Simulation summary

We ran r²SCAN on GdLuO₄ (Cm, monoclinic) and found that its volume of the unit cell (12 atoms) is 153.7 Å³.
We ran PET-OMat-S (machine-learned potential) on AlZrHf₅As₂ (Amm2, orthorhombic) and found that its cell volume V (Z = 2) is 356.8 Å³.
We ran MACE-MPA-0 (machine-learned potential) on In₂CuAgS₂Te₂ (C2, monoclinic) and found that its volume of the unit cell (16 atoms) is 449.2 Å³.
When Zn₂Pd₈Mg (C2/m, monoclinic) is calculated with r²SCAN, the unit-cell volume is 324.1 Å³, the number of formula units Z is 2 and the volume per atom is 14.73 Å³.
When MoB₄ (molybdenum tetraboride) (Immm, orthorhombic) is calculated with N12, the unit-cell volume is 84.39 Å³ and the number of formula units Z is 2.
We ran r²SCAN on Li₂BaSi (P6₃/mmc, hexagonal) and found that its unit cell volume is 195.5 Å³ and its number of formula units Z is 2.
We ran PBE on Zn2SeTe (R-3m) and found that its unit-cell volume (hexagonal axes) is 258.4 Å³ and its number of formula units Z is 3.
When In₄CuMn₃ (I4/mmm, tetragonal) is calculated with r²SCAN (remark: not the ground state; doubtful), the volume of the conventional unit cell is 290.7 Å³, the number of atoms in the cell is 16 and the volume per atom is 18.17 Å³.
When Bi₂AgPt (P-3m1, trigonal) is calculated with mBEEF, the conventional cell volume is 96.15 Å³ and the number of formula units Z is 1.
We ran optB86b-vdW on Ba3Er2P4S16 (Pbcn) and found that its unit cell volume (100 atoms) is 2432 Å³.
When wurtzite AlAs (P63mc) is calculated with GFN1-xTB (tight binding), the unit-cell volume is 86.74 Å³ and the number of formula units Z is 2.
When Sr-åkermanite (Sr2MgSi2O7) (P-421m) is calculated with r²SCAN, the unit-cell volume (Z = 2) is 331.2 Å³.